[DFT (r2SCAN)] triclinic Lu5Y11O24 (space group P1, No. 1) (remark: signs depend on the cell's orientation): r41 = 0.02 pm/V, r63 = -0.02 pm/V, r61 = -0.01 pm/V, r51 = 0.01 pm/V, r33 = 0.01 pm/V, r52 = -0.01 pm/V
[r2SCAN with HSE06 band edges] orthorhombic Ba2SrO3 (space group Immm, No. 71), O vacancy (V(O)), site 4j at 0.5 0 0.15 (remark: further charges may be stable): no. of unpaired e⁻ (charge +2) = 0.00, no. of unpaired e⁻ (charge +1) = 1
[r2SCAN+U and HSE06] CaNi3(CO3)4 (space group R32) (remark: signs depend on the cell's orientation): piezoelectric modulus e11 = 0.41 C/m², piezoelectric modulus e14 = -0.15 C/m²
[DFT-PBEsol] tetragonal CaMoSe4 (space group I41/a, No. 88): B0 = 37 GPa